Computed values

* KBF4 (I-42m): GGA-PBEsol volume of the conventional unit cell 188.0 Å³, number of atoms in the cell 12
* Ta3Ni3B (Fd-3m): GGA-PBE conventional cell volume 1497 Å³, number of atoms in the cell 112, volume per atom 13.37 Å³
* KAl2O2(PO4) (C2/c): r²SCAN cell volume (40 atoms) 502.0 Å³
* ZrSnTe4 (Cmc2_1): rev-vdW-DF2 cell volume 758.5 Å³, number of atoms in the cell 24
* CaLaGaS4 (P2_1/m): r²SCAN unit-cell volume 330.3 Å³, number of atoms in the cell 14, volume per atom 23.59 Å³
* IrNiIn4 (P4/mmm): GGA-PBEsol conventional cell volume 121.2 Å³, number of formula units Z 1, volume per atom 20.19 Å³
* Li3Zn (Fm-3m): GGA-PBE volume of the unit cell 264.4 Å³, number of atoms in the cell 16, volume per atom 16.52 Å³
* Ti5Nb3 (Pm): SevenNet-0 (machine-learned potential) unit cell volume (8 atoms) 142.2 Å³, volume per atom 17.77 Å³